Computed values

With GGA-PBEsol, we obtain for antiperovskite Li$_{3}$SeH a volume of 11.9 Å³/atom. With HSE06, we obtain for an Ag interstitial in amorphous SnO$_{2}$ (remark: this method failed its lab check; a learned potential made the glass) a standard deviation over sites of the transition level above valence band (+2/+1) of 0.41 eV.